Simulation summary

formula & space group & theory & result \\
\hline
SSeSnZn & P3m1 & DFT-PBE & volume of the unit cell (Z = 1) 117.2 Å³; volume per atom 29.31 Å³ \\
IrO2 & P42/mnm & DFT-HSE06 & volume of the unit cell (Z = 2) 63.30 Å³ \\